compound; symmetry; system; functional; result
magnesium nitride (Mg₃N₂); P6₃/mmc; for T = 300 K; DFT-r2SCAN; "lattice thermal conductivity (a) 10 W/(m K); lattice thermal conductivity (b) 10 W/(m K); lattice thermal conductivity (c) 15 W/(m K)"
Ba2InAlSe5; Cmc21; (010) surface, ending in Se over Se and Al; r²SCAN+rVV10; outer atoms move out from slab middle (Se) 0.00 Å
Pd₂InTe (palladium indium telluride); P2₁/c; -; DFT-r2SCAN; formation energy -0.48 eV/atom
Ti-Zn-In compound Ti₆Zn₅In; Immm; -; DFT-r2SCAN; "elastic constant (C11) 161 GPa; elastic constant (C12) 88.2 GPa; elastic constant (C13) 87.1 GPa; elastic constant (C22) 159 GPa; elastic constant (C23) 87.6 GPa; elastic constant (C33) 161 GPa"
CuInTe2; I-42d; Te vacancy, in the growth that favours it most; r²SCAN+rVV10 with HSE06 band edges; formation energy with Fermi level in mid gap 1.79 eV
Y-Mn-Ga compound Y₂Mn₂Ga; Cmmm; -; DFT-PBEsol; lowest optical phonon at the zone centre (negative if imaginary) 109.7 cm⁻¹
LaAlZrO₅ (lanthanum aluminum zirconium oxide); P2₁/c; -; DFT-r2SCAN; formation energy -3.52 eV/atom
Y₆WO₁₂ (yttrium tungsten oxide); R-3; Y vacancy; r²SCAN with HSE06 band edges; "zero phonon line (electron capture at charge -2) 2.65 eV; relaxation energy (electron capture at charge -2) 1.20 eV; mean phonon energy (electron capture at charge -2) 49 meV; lower bound on the Huang Rhys factor (electron capture at charge -2) 24.3; classical barrier to nonradiative capture (electron capture at charge -2) 0.44 eV; emission peak if radiative (electron capture at charge -2) 1.45 eV"
Cs2BeGeO4; Fddd; -; DFT-r2SCAN; distance to the next valence band 0.00 eV
RbK2PaS4; P2/m; -; r²SCAN+rVV10; electron mass (along b) 3.2 m_e
Cu7Au4Ge; P-1; -; DFT-r2SCAN; resistivity times mean free path along worst axis 14.7 ×10⁻¹⁶ Ω m²
Sc-Zr-Cu compound ScZr₂Cu₂; P4/mbm; -; DFT-r2SCAN; "unscreened plasma energy of free electrons 2.41 eV; least unscreened plasma energy over polarisations 2.19 eV; lowest plasmon 7.31 eV; plasmonic quality −ε1/ε2 at 633 nm 0.39; sunlight absorbed by an opaque piece 40 %; daylight through a 10 nm film 38 %"